Simulation summary

[PET-OMAD-S (machine-learned potential)] 3R-CaGe2 in R-3m: conventional cell volume (hexagonal axes) = 210.2 Å³, number of formula units Z = 3
[DFT (r2SCAN)] FeNi6Pd2 in C2/m: unit cell volume (18 atoms) = 211.5 Å³, volume per atom = 11.75 Å³